r2SCAN+D3(BJ) gives monoclinic C<sub>6</sub>H<sub>15</sub>N<sub>3</sub>O<sub>7</sub> (space group P2<sub>1</sub>) a calculated band gap of 4.3 eV.
DFT-r2SCAN predicts that tetragonal Ga1 Lu3 Zn2 (space group P4/mmm) has an electronic density of states near the Fermi level (within about 0.2 eV) of 0.624 states/eV per atom, a direction-averaged Drude plasma frequency of 4.310 eV, a basal-plane Drude plasma energy ħω_p of 4.381 eV, a c-axis unscreened plasma energy of 4.164 eV, a mean ρ<sub>0</sub> × λ over crystal directions of 13.96 10⁻¹⁶ Ω m² and an ab-plane ρ × λ of 13.29 10⁻¹⁶ Ω m².
DFT-r2SCAN gives tetragonal C2 Ge7 Sn1 (space group I-4m2) (+0.75% uniaxial strain along [100]) a cell length c of 27.52 Å, a density of 5.631 g/cc, an average nearest-neighbour interatomic distance of 2.258 Å, a shortest Ge–neighbor distance in the first coordination shell of 2.125 Å, a longest Ge bond length in the first coordination shell of 2.396 Å and a mean lateral strain ε<sub>lat</sub> of -0.251 %.
HSE06 with spin–orbit coupling predicts that In0.5625Ga0.4375As/GaSb on AlAs0.3125Sb0.6875(001) has a conduction band step from the first layer to the second layer of 0.893 eV, a valence band step from the second layer to the first layer of -0.603 eV, a calculated E<sub>g</sub>(first layer) of 0.381 eV and a calculated E<sub>g</sub>(second layer) of 0.671 eV.
r2SCAN+rVV10 predicts that trigonal Cl6 Na1 Rb1 Th1 (space group P-31c) has an energy above hull (E<sub>hull</sub>) of 51 meV/atom, a cohesive energy (E<sub>coh</sub>) of 4.21 eV/atom, a density of 3.06 g/cc and a DFT+SOC formation energy of -2.413 eV/atom.
DFT-r2SCAN predicts that Ca3Pd2Ga9 (space group Immm) (remark: metallic, and in good metals electrons carry most of the heat) has a B/G ratio of 1.44, a longitudinal speed of sound of 4.90 km/s, a transverse sound velocity of 2.94 km/s, an average acoustic velocity of 3.25 km/s, a characteristic Debye temperature Θ of 367 K and a minimum phonon thermal conductivity of 0.86 W m-1 K-1.
DFT-r2SCAN gives tetragonal N2 Si1 Zn1 (space group I-42d) an E<sub>form</sub> of -1.0 eV/atom.
DFT-r2SCAN gives tetragonal Pt3 Sb1 (space group I4/mmm) a V/N of 17 A^3/atom.
r2SCAN+U+rVV10 and HSE06 predicts that tetragonal Br5 Cs3 Fe1 (space group I4/mcm) has a clamped-ion dielectric permittivity ε(∞) of 2.88, a lattice contribution to the static dielectric constant of 3.18, an optical refractive index of 1.70, a n<sub>max</sub> − n<sub>min</sub> of 0.019, a below-gap reflectance of 0.067 and an electronic contribution to the polarizability of 31.5 Å³ per formula unit.
r2SCAN with HSE06 band edges predicts that Ga vacancy in Ga2AlN3 (space group Imm2) has a PL FWHM (300 K, electron capture, initial charge 0) of 0.38 eV.
HSE06+BSE gives ScNbO4 (space group C2/c) an exciton binding energy (lowest direct state) of 0.615 eV and a refractive index at 589 nm including excitonic effects of 2.379.
DFT-r2SCAN gives a (110) slab of orthorhombic Ge1 Mn1 Rh1 (space group Ima2) (half a layer of Rh termination above Mn) a vacuum work function of 4.3 eV.
DFT-r2SCAN predicts that Zr2Co2Ge (space group C2/c) has an average Bader volume of Zr of 14.4 Å^3, an average Bader volume of Co of 15.7 Å^3 and an average Bader volume of Ge of 18.6 Å^3.
DFT-r2SCAN predicts that the 99Ru Mössbauer spectrum of Ru2Ge (space group Pnma) has an average Mössbauer isomer shift (IS) referenced to ruthenium metal of -0.45 mm/s.
r2SCAN+U gives Ca3Mg2V3O12 (space group I41/acd) a net magnetization of 0.049 T.
DFT-r2SCAN gives a random mixed crystal of Zr<sub>0.75</sub>Ti<sub>0.25</sub>O<sub>2</sub> (space group P2<sub>1</sub>/c) a mixing enthalpy of 22.3 meV/atom, a ΔH<sub>mix</sub>/[x(1 − x)] of 0.357 eV per shared site, a density of 5.48 g/cc and an excess volume over the linear Vegard interpolation between end members of 1.0 %.